{"compound": "As2 Mg1 O8 Zn2", "space_group": "#14", "system": "Al(Zn)", "method": "r²SCAN with HSE06 band edges", "unpaired electron count at charge +1": 0.00, "unpaired electron count at charge 0": 1, "unpaired electron count at charge -1": 0.00}
{"compound": "Dy4 S4 Te3", "space_group": "#12", "system": "V(S), Wyckoff site 4g, x = 0, y = 0.28, z = 0", "method": "r²SCAN+rVV10 with HSE06 band edges", "remark": "further charges may be stable", "unpaired electron count at charge +2": 0.00, "unpaired electron count at charge +1": 1, "unpaired electron count at charge 0": 0.00, "unpaired electron count at charge -2": 0.00}
{"compound": "B4 Ca1 S7", "space_group": "#31", "system": "B(i)", "method": "r²SCAN with HSE06 band edges", "remark": "further charges may be stable", "unpaired electron count at charge +3": 0.00, "unpaired electron count at charge +2": 1, "unpaired electron count at charge +1": 0.00, "unpaired electron count at charge -1": 0.00}
{"compound": "β-lithium orthophosphate", "system": "V(O), 2a site at (0, 0.82, 0.83)", "method": "r²SCAN with HSE06 band edges", "remark": "further charges may be stable", "unpaired electron count at charge +2": 0.00, "unpaired electron count at charge +1": 1, "unpaired electron count at charge 0": 0.00}
{"compound": "wolframite-type ScTaO4", "space_group": "P2/c", "system": "interstitial Sc", "method": "r²SCAN with HSE06 band edges", "unpaired electron count at charge +3": 0.00, "unpaired electron count at charge +2": 1, "unpaired electron count at charge +1": 0.00, "unpaired electron count at charge 0": 1, "unpaired electron count at charge -1": 0.00}
{"compound": "Bi2 Mg2 Sr1", "space_group": "#164", "system": "Mg(i)", "method": "r²SCAN+rVV10 with HSE06 band edges", "remark": "further charges may be stable", "unpaired electron count at charge +2": 0.00, "unpaired electron count at charge +1": 1, "unpaired electron count at charge 0": 0.00}
{"compound": "O3 Sr2 Zn1", "space_group": "#62", "system": "V(Zn)", "method": "r²SCAN with HSE06 band edges", "remark": "further charges may be stable", "unpaired electron count at charge +2": 0.00, "unpaired electron count at charge +1": 1, "unpaired electron count at charge -1": 1, "unpaired electron count at charge -2": 0.00}
{"compound": "As4 Ga4 Hg1 Se1", "space_group": "#160", "system": "As(Se)", "method": "r²SCAN+rVV10 with HSE06 band edges", "unpaired electron count at charge 0": 1, "unpaired electron count at charge -1": 0.00}
{"compound": "Ba1 La2 O4", "space_group": "#227", "system": "La(i)", "method": "r²SCAN with HSE06 band edges", "remark": "further charges may be stable", "unpaired electron count at charge +3": 0.00, "unpaired electron count at charge +2": 1}
{"compound": "Sr3W2O9", "space_group": "C2/c", "system": "O vacancy, site 8f at 0.16 0.01 0.41", "method": "r²SCAN with HSE06 band edges", "remark": "further charges may be stable", "unpaired electron count at charge +2": 0.00, "unpaired electron count at charge +1": 1, "unpaired electron count at charge 0": 0.00}
{"compound": "Ca5 S4 Se1", "space_group": "#12", "system": "N(Se)", "method": "r²SCAN with HSE06 band edges", "unpaired electron count at charge +1": 2, "unpaired electron count at charge 0": 1, "unpaired electron count at charge -1": 0.00}
{"compound": "magnesium carbodiimide (MgCN2)", "space_group": "#166", "system": "Ce(Mg)", "method": "r²SCAN with HSE06 band edges", "unpaired electron count at charge +2": 0.00, "unpaired electron count at charge +1": 1, "unpaired electron count at charge -1": 1, "unpaired electron count at charge -3": 1}
{"compound": "Al2 O7 Sb2 Sr1", "space_group": "#155", "system": "Li(Sr)", "method": "r²SCAN with HSE06 band edges", "remark": "further charges may be stable", "unpaired electron count at charge 0": 1, "unpaired electron count at charge -1": 0.00}
{"compound": "NaBS2", "space_group": "R-3c", "system": "Na vacancy", "method": "r²SCAN with HSE06 band edges", "remark": "further charges may be stable", "unpaired electron count at charge 0": 1, "unpaired electron count at charge -1": 0.00}
{"compound": "Ag2 As1 Cu1 O4", "space_group": "#1", "system": "Cu(Ag), 1a site at (0, 0, 0)", "method": "r²SCAN with HSE06 band edges", "unpaired electron count at charge +1": 1, "unpaired electron count at charge 0": 0.00}
{"compound": "Er1 Na1 S2", "space_group": "#166", "system": "V(Na)", "method": "r²SCAN with HSE06 band edges", "remark": "further charges may be stable", "unpaired electron count at charge +1": 0.00, "unpaired electron count at charge 0": 1, "unpaired electron count at charge -1": 0.00}